{"formula": "Sr2MgPt4Ga3", "sg": "P-4m2", "xc": "r²SCAN", "electric field gradient (EFG) V_zz at strontium nuclei [×10²¹ V/m²]": 2.36, "EFG asymmetry parameter η at the Sr site": 0.71, "Sr quadrupolar coupling constant C_Q (absolute value) [MHz]": 17.4, "highest-frequency Sr NQR line [MHz]": 2.78, "electric field gradient (EFG) V_zz at magnesium nuclei [×10²¹ V/m²]": 0.38, "EFG asymmetry parameter η at the Mg site": 0.00}